DFT results

When SnPb2S2I2 in C2/m is calculated with DFT-PBEsol, the hole mass (harmonic mean over directions) is 0.396 m_e, the highest zone-centre vibration of the computed cell is 224.3 cm⁻¹ and the energy of mixing from Pb3S2I2 and Sn3S2I2 in the C2/m structure is 3.629 meV/atom.
We ran DFT-r2SCAN on the Ca-In-Sn compound Ca2InSn3 in Cmmm and found that its field gradient Vzz (Ca) is -0.45 ×10²¹ V/m², its field gradient's asymmetry (Ca) is 0.77, its quadrupole coupling size (Ca) is 0.448 MHz, its highest NQR line (Ca) is 0.090 MHz, its field gradient Vzz (In) is -9.87 ×10²¹ V/m² and its field gradient's asymmetry (In) is 0.10.
When the Ag-Au-Zn compound Ag4AuZn4 in I4/mmm is calculated with DFT-r2SCAN, the interband ε2 (3 eV) is 8.1 and the interband ε2 (5 eV) is 3.4.
When Cu3Au(100) on a Ba2SnO4(001) substrate is calculated with r2SCAN+rVV10, the shortest distance across is 1.87 Å and the interface dipole is 3.22 eV.
When BaZnO2 (barium zinc oxide) in P3121 is calculated with DFT-r2SCAN, the quadrupole coupling size (Zn) is 18.6 MHz, the highest NQR line (Zn) is 5.47 MHz, the field gradient Vzz (O) is 7.10 ×10²¹ V/m², the field gradient's asymmetry (O) is 0.14, the quadrupole coupling size (O) is 4.40 MHz and the highest NQR line (O) is 1.31 MHz.
When AlGeS3 in P-31m is calculated with HSE06+D3(BJ), the calculated smallest direct gap is 2.675 eV.
When Pb2RuBiO6 in P21/c is calculated with DFT-HSE06 (remark: not the ground state), the formation energy is -0.97 eV/atom.
When the Zr-Fe-Ga compound Zr6FeGa2 in P-62m is calculated with r2SCAN+DMFT at 600 K with a fixed double counting (remark: with mostly assumed scattering), the paramagnet's electronic thermal conductivity at 600 K by DMFT is 29.4 W/(m K).